formula  space group  method  result
monoclinic SnZnO3  P2/c  GGA-PBE  conventional cell volume (20 atoms) 233.8 Å³
cubic PtMgLiP  F-43m  r2SCAN meta-GGA  conventional cell volume (16 atoms) 227.2 Å³
orthorhombic VIn2AsO8  Amm2  TM  conventional cell volume 318.7 Å³; number of formula units Z 2
Mg2ZnO3  I4/mmm  GGA-PBEsol  conventional cell volume (Z = 2) 114.0 Å³; volume per atom 9.497 Å³
rhombohedral AlIn4N2Sb3  R3m  SevenNet-l3i5 (machine-learned potential)  conventional cell volume (hexagonal axes, 30 atoms) 776.4 Å³; volume per atom 25.88 Å³
tetragonal Be3Li3As2P  P4/nmm  r2SCAN meta-GGA  conventional cell volume 251.1 Å³; number of formula units Z 2
tetragonal PbFr2F4  I4/mmm  r2SCAN meta-GGA  conventional cell volume (Z = 2) 357.7 Å³
tetragonal Sn4CoMn3Y2  P-4m2  PET-OMat-S (machine-learned potential)  conventional cell volume (Z = 1) 209.0 Å³; volume per atom 20.90 Å³
monoclinic Ta2NaTe4  C2/m  r2SCAN+rVV10  conventional cell volume (Z = 2) 375.3 Å³
cubic PdZn4La  F-43m  HSE06 hybrid DFT  conventional cell volume (Z = 4) 434.3 Å³
hexagonal ZrC  P63/mmc  r2SCAN meta-GGA  conventional cell volume (4 atoms) 52.16 Å³
PbF2  Fm-3m  r2SCAN meta-GGA  conventional cell volume 206.8 Å³; number of formula units Z 4
tetragonal ordered CaSe0.8Te0.2  I4/m  r2SCAN meta-GGA  conventional cell volume 548.2 Å³; number of atoms in the cell 20
monoclinic TiCr2Na3Te6  C2/m  r2SCAN+rVV10  conventional cell volume (24 atoms) 630.5 Å³; volume per atom 26.27 Å³
tetragonal Sc4GeS3  I4/mmm  r2SCAN meta-GGA  conventional cell volume 296.6 Å³; number of formula units Z 2
monoclinic BiSnF5  C2/c  GGA-PBEsol  conventional cell volume (Z = 4) 578.5 Å³; volume per atom 20.66 Å³
L12 Pt3Zr  Pm-3m  optB88-vdW  conventional cell volume (Z = 1) 66.40 Å³; volume per atom 16.60 Å³
triclinic C16H16N2Te4  P-1  r2SCAN+D3(BJ)  conventional cell volume (Z = 1) 468.0 Å³
monoclinic TaI3Br  Cm  r2SCAN+rVV10  conventional cell volume 694.6 Å³; number of formula units Z 4
Nb4Ni3Rh  Pmmm  PET-OMat-S (machine-learned potential)  conventional cell volume 118.4 Å³; number of atoms in the cell 8
silver subfluoride (Ag2F)  P-3m1  MACE-MPA-0 (machine-learned potential)  conventional cell volume (3 atoms) 46.14 Å³
AlSnS2  R-3m  AM05  conventional cell volume (hexagonal axes, Z = 3) 250.4 Å³
MoZnSb  I4mm  r2SCAN+D3(BJ)+SOC  conventional cell volume 100.5 Å³; number of formula units Z 2; volume per atom 16.75 Å³
chalcopyrite CuBS2  -  DFT-LDA  conventional cell volume (16 atoms) 214.5 Å³; volume per atom 13.40 Å³
hexagonal SeMoO6  P6/mmm  PET-OMAD-S (machine-learned potential)  conventional cell volume (Z = 3) 325.7 Å³
tetragonal Zn4CdHf  P4/mmm  PET-MAD-S 1.6 (machine-learned potential)  conventional cell volume (Z = 1) 98.56 Å³
orthorhombic ZnMg3Te4  Cmmm  PET-OMAD-S (machine-learned potential)  conventional cell volume 400.5 Å³; number of formula units Z 2
cubic Ba4Te3S  Pm-3m  optB86b-vdW  conventional cell volume 322.4 Å³; number of formula units Z 1
tetragonal BiZrHf  I4mm  r2SCAN meta-GGA  conventional cell volume 139.2 Å³; number of atoms in the cell 6; volume per atom 23.20 Å³
orthorhombic V2O5  Pmmn  r2SCAN+rVV10  conventional cell volume (Z = 2) 172.6 Å³
tetragonal K2Si2O5  I4/mcm  r2SCAN meta-GGA  conventional cell volume (72 atoms) 1396 Å³; volume per atom 19.39 Å³
trigonal PdBa2  P-3m1  r2SCAN+rVV10  conventional cell volume (Z = 1) 135.2 Å³